Within DFT (PBE), KCrSe₂ (No. 227) is found to have a volumetric mass density of 4.40 g/cm3, a decomposition energy ΔEd (compound minus competing phases) of 76 meV atom⁻¹ and an atomization energy per atom of 3.31 eV/atom. Within DFT (r2SCAN), CaPt₂Al₂ (No. 129) is found to have an integrated solar absorptance A_sol of an optically flat surface of 31 %, a plasmonic quality factor −ε1/ε2 at 633 nm of 0.97, a R(633 nm) of 72 %, a luminous transmittance in daylight (10 nm film) of 34 %, an absolute reflectance anisotropy between polarizations at 633 nm of 12 points and a mean imaginary relative permittivity ε″ due to interband transitions in the 800–2500 nm range of 53.0. Within hybrid DFT (HSE06), TlO (No. 166) is found to have a computed minimum vertical gap between the valence and conduction bands of 1.00 eV. Within Boltzmann equation in PET-MAD, on a structure that the potential relaxed and DFT didn't, PtTiO₄ (No. 65) (temperature: 300, grain: 20) is found to have a mean lattice thermal conductivity κL at 300 K (BTE, machine learning potential) of 26.52 W/m·K, a lattice thermal conductivity (LTC) along the highest-LTC direction, MLFF-based BTE, 300 K of 43.53 W/m·K, a MLIP-BTE phonon thermal conductivity at 300 K, minimised over all directions of 16.12 W/m·K, a max-to-min anisotropy ratio of the phonon thermal conductivity at 300 K from BTE calculations with a machine-learned force field of 2.70, an average lattice thermal conductivity without isotope scattering at 300 K from the Boltzmann transport equation with a machine-learned interatomic potential of 26.71 W/m·K and an average phonon linewidth as a percentage of frequency at 300 K from a BTE calculation with a machine learning potential (MLP) of 2.2 %. Within r2SCAN+U, RbCoF₄ (No. 63) is found to have a volumetric mass density of 3.37 g/cm3 and a decomposition energy ΔEd (compound minus competing phases) of 51 meV atom⁻¹. TiWCN (No. 123) was studied in DFT (PBE) (remark: doubtful), where its mean Fermi velocity ⟨vF⟩ equals 6.608 10⁵ m/s. Within DFT (r2SCAN), Zr₅CdPb₃ (No. 193) is found to have a volumetric mass density of 9.66 g/cm3, a decomposition energy ΔEd (compound minus competing phases) of -10 meV atom⁻¹, an atomization energy per atom of 4.57 eV/atom and a total DOS at the Fermi energy of 0.67 per eV per atom. Within DFT (PBE), AuCu3-type YSn₃ (No. 221) is found to have a mean Fermi velocity ⟨vF⟩ of 6.927 10⁵ m/s. Within r2SCAN+rVV10, LaPd₃H (No. 221) is found to have a computed energy band gap of 0.00 eV. Within r2SCAN+rVV10, RbLiMn2P2 (P4/nmm) is found to have a volumetric mass density of 3.67 g/cm3, a decomposition energy ΔEd (compound minus competing phases) of 20 meV atom⁻¹ and an atomization energy per atom of 3.43 eV/atom. Within DFT (r2SCAN), ZrNiAl₅ (No. 123) is found to have a phonon-limited resistivity at 300 K along the most conductive direction (r2SCAN) of 14.68 μΩ cm, a ρ_max/ρ_min over crystal directions in r2SCAN of 2.18, an electrical resistivity due to phonon scattering at 77 K, calculated with Ziman's formula and the r2SCAN functional of 2.01 μΩ cm, a r2SCAN phonon-limited TCR at 300 K of 0.385 % per K, an electron mean free time in the Drude model at 300 K of 11.9 fs and a plasma energy ħω_p (r2SCAN) of 4.79 eV. Within DFT (r2SCAN), LaErAl₄ (No. 191) is found to have an enthalpy of formation of -0.53 eV/atom.